Calculated properties

Formula, Space group, Theory, Energy above the convex hull [meV/atom], Cohesive energy Ec [eV/atom], Density of states at the Fermi level [per eV per atom], γ_band [mJ/(mol K²)], ρ [g cm⁻³]
LaRhCu₂, Pmmn, r2SCAN meta-GGA, 99, 4.63, 0.43, 4.08, 8.60